{"compound": "MnV4Se8 (manganese vanadium selenide)", "space_group": "F-43m", "method": "r2SCAN and HSE06", "effective e33 along the optimum direction [C m⁻²]": 0.06, "maximum longitudinal piezoelectric coefficient d33* [pC/N]": 0.8, "largest shear component of the piezoelectric strain tensor [pC/N]": 1.5, "absolute value of the hydrostatic piezoelectric charge coefficient [pC/N]": 0.0, "piezoelectric voltage constant g33 maximized over crystal orientation [mV m/N]": 5.9, "(k_t²)_max [%]": 0.0}
{"compound": "CdZnTe2 (cadmium zinc telluride)", "space_group": "R3m", "method": "r2SCAN+rVV10 and r2SCAN", "effective e33 along the optimum direction [C m⁻²]": 0.03, "maximum longitudinal piezoelectric coefficient d33* [pC/N]": 0.8, "largest shear component of the piezoelectric strain tensor [pC/N]": 1.6, "absolute value of the hydrostatic piezoelectric charge coefficient [pC/N]": 0.1, "piezoelectric voltage constant g33 maximized over crystal orientation [mV m/N]": 8.5, "(k_t²)_max [%]": 0.0}
{"compound": "CuBe2GaS4 (copper beryllium gallium sulfide)", "space_group": "I-42m", "method": "r2SCAN", "effective e33 along the optimum direction [C m⁻²]": 0.12, "maximum longitudinal piezoelectric coefficient d33* [pC/N]": 0.9, "largest shear component of the piezoelectric strain tensor [pC/N]": 2.0, "absolute value of the hydrostatic piezoelectric charge coefficient [pC/N]": 0.0, "piezoelectric voltage constant g33 maximized over crystal orientation [mV m/N]": 12.0, "(k_t²)_max [%]": 0.1}
{"compound": "Ca2LaNbO6 (calcium lanthanum niobium oxide)", "space_group": "R3", "method": "r2SCAN", "effective e33 along the optimum direction [C m⁻²]": 1.16, "maximum longitudinal piezoelectric coefficient d33* [pC/N]": 10.9, "largest shear component of the piezoelectric strain tensor [pC/N]": 21.9, "absolute value of the hydrostatic piezoelectric charge coefficient [pC/N]": 5.0, "piezoelectric voltage constant g33 maximized over crystal orientation [mV m/N]": 53.8, "(k_t²)_max [%]": 3.6}
{"compound": "BaMnSi3O9", "space_group": "P-6c2", "method": "r2SCAN+U and HSE06", "effective e33 along the optimum direction [C m⁻²]": 0.04, "maximum longitudinal piezoelectric coefficient d33* [pC/N]": 0.3, "largest shear component of the piezoelectric strain tensor [pC/N]": 0.6, "absolute value of the hydrostatic piezoelectric charge coefficient [pC/N]": 0.0, "piezoelectric voltage constant g33 maximized over crystal orientation [mV m/N]": 3.9, "(k_t²)_max [%]": 0.0}
{"compound": "Na3Sr3GaP4 (sodium strontium gallium phosphide)", "space_group": "P63mc", "method": "r2SCAN+rVV10 and r2SCAN", "effective e33 along the optimum direction [C m⁻²]": 0.40, "maximum longitudinal piezoelectric coefficient d33* [pC/N]": 6.3, "largest shear component of the piezoelectric strain tensor [pC/N]": 7.2, "absolute value of the hydrostatic piezoelectric charge coefficient [pC/N]": 0.0, "piezoelectric voltage constant g33 maximized over crystal orientation [mV m/N]": 45.0, "(k_t²)_max [%]": 1.4}
{"compound": "tellurium(IV) oxide", "space_group": "C2", "method": "r2SCAN", "effective e33 along the optimum direction [C m⁻²]": 2.68, "maximum longitudinal piezoelectric coefficient d33* [pC/N]": 82.5, "largest shear component of the piezoelectric strain tensor [pC/N]": 202, "absolute value of the hydrostatic piezoelectric charge coefficient [pC/N]": 38.0, "piezoelectric voltage constant g33 maximized over crystal orientation [mV m/N]": 314, "(k_t²)_max [%]": 50.4}
{"compound": "BaTa2F12 (barium tantalum fluoride)", "space_group": "P1", "method": "r2SCAN", "effective e33 along the optimum direction [C m⁻²]": 0.47, "piezoelectric voltage constant g33 maximized over crystal orientation [mV m/N]": 400, "(k_t²)_max [%]": 5.6, "maximum thickness-shear electromechanical coupling coefficient k² [%]": 10.1, "thin-film piezo coefficient e31f (max.) [C m⁻²]": 0.40, "largest piezoelectric energy harvesting (PEH) figure of merit [GPa]": 3.0}
{"compound": "Li2In2GeS6", "space_group": "Cc", "method": "r2SCAN", "effective e33 along the optimum direction [C m⁻²]": 0.24, "maximum longitudinal piezoelectric coefficient d33* [pC/N]": 5.5, "largest shear component of the piezoelectric strain tensor [pC/N]": 10.9, "absolute value of the hydrostatic piezoelectric charge coefficient [pC/N]": 1.3, "piezoelectric voltage constant g33 maximized over crystal orientation [mV m/N]": 69.5, "(k_t²)_max [%]": 1.2}
{"compound": "MgCd2O3 (magnesium cadmium oxide)", "space_group": "Cmc21", "method": "r2SCAN", "effective e33 along the optimum direction [C m⁻²]": 1.69, "maximum longitudinal piezoelectric coefficient d33* [pC/N]": 43.4, "largest shear component of the piezoelectric strain tensor [pC/N]": 50.5, "absolute value of the hydrostatic piezoelectric charge coefficient [pC/N]": 7.5, "piezoelectric voltage constant g33 maximized over crystal orientation [mV m/N]": 236, "(k_t²)_max [%]": 21.7}
{"compound": "GaAlO3", "space_group": "R32", "method": "r2SCAN", "effective e33 along the optimum direction [C m⁻²]": 0.26, "maximum longitudinal piezoelectric coefficient d33* [pC/N]": 1.0, "largest shear component of the piezoelectric strain tensor [pC/N]": 2.0, "absolute value of the hydrostatic piezoelectric charge coefficient [pC/N]": 0.0, "piezoelectric voltage constant g33 maximized over crystal orientation [mV m/N]": 10.5, "(k_t²)_max [%]": 0.2}
{"compound": "BiGaO2S", "space_group": "P4mm", "method": "r2SCAN", "effective e33 along the optimum direction [C m⁻²]": 1.72, "maximum longitudinal piezoelectric coefficient d33* [pC/N]": 21.6, "largest shear component of the piezoelectric strain tensor [pC/N]": 51.4, "absolute value of the hydrostatic piezoelectric charge coefficient [pC/N]": 8.6, "piezoelectric voltage constant g33 maximized over crystal orientation [mV m/N]": 85.5, "(k_t²)_max [%]": 9.7}
{"compound": "GdY15O24 (gadolinium yttrium oxide)", "space_group": "C2", "method": "r2SCAN and HSE06", "effective e33 along the optimum direction [C m⁻²]": 0.02, "maximum longitudinal piezoelectric coefficient d33* [pC/N]": 0.1, "largest shear component of the piezoelectric strain tensor [pC/N]": 0.1, "absolute value of the hydrostatic piezoelectric charge coefficient [pC/N]": 0.1, "piezoelectric voltage constant g33 maximized over crystal orientation [mV m/N]": 0.8, "(k_t²)_max [%]": 0.0}
{"compound": "Ga8SbAs7", "space_group": "F-43m", "method": "r2SCAN", "effective e33 along the optimum direction [C m⁻²]": 0.31, "maximum longitudinal piezoelectric coefficient d33* [pC/N]": 2.7, "largest shear component of the piezoelectric strain tensor [pC/N]": 4.7, "absolute value of the hydrostatic piezoelectric charge coefficient [pC/N]": 0.0, "piezoelectric voltage constant g33 maximized over crystal orientation [mV m/N]": 20.9, "(k_t²)_max [%]": 0.5}